Simulation summary

formula & space group & system & functional & remark & uniaxial stress (tension positive) [GPa] \\
\hline
Hf$_{2}$Mn$_{3}$Fe & R$\bar{3}$m, no. 166 & -1% uniaxial strain along [0001] & r2SCAN & doubtful & -2.402 \\